DFT results

At the r²SCAN with HSE06's opening level, a-SiO2/largely crystalline HfO2 with a mixed LaO_x–PmO_x layer (50% La, 50% Pm) (remark: a learned potential made the glass; 4f levels left out) shows a calculated slab bandgap of 5.011 eV.
At the r²SCAN with HSE06's opening level, a-SiO2/largely crystalline HfO2 with a mixed VO_x–WO_x layer (75% V, 25% W) (remark: a learned potential made the glass) shows a calculated slab bandgap of 2.960 eV.
According to r²SCAN with HSE06's opening, amorphous SiO2/largely crystalline HfO2 with an oxide layer of 50% V and 50% Y (remark: a learned potential made the glass) has a calculated slab bandgap of 3.272 eV.